Compound, Symmetry, Method, Result
SrPdSn3, I4mm, DFT-r2SCAN, "C33 91.37 GPa; C44 22.45 GPa; Poisson's ratio (Hill) 0.369; vL (polycrystal) 3.571 km s⁻¹; speed of sound (shear waves, polycrystal) 1.627 km s⁻¹; Debye temperature from elastic constants 183.5 K"
Al4Ga4Mg3, #71, DFT-r2SCAN, elastic stiffness constant C44 9.1 GPa; elastic stiffness constant C55 10.9 GPa; elastic stiffness constant C66 22.2 GPa